DFT results

[RPBE] TaPd [P4/nmm, no. 129], (001) surface plane: adsorption energy of atomic oxygen at the GGA-RPBE level = -0.31 eV
[RPBE] MgCu3 [Pm-3m, no. 221], (111) surface plane (remark: relaxed again to a volume 8% larger than its try's): adsorption energy of atomic oxygen at the GGA-RPBE level = 0.26 eV, RPBE-calculated adsorption energy E_ads for CO = -0.50 eV, relative adsorption energy Ead(O) − Ead(CO) at the RPBE level = 0.76 eV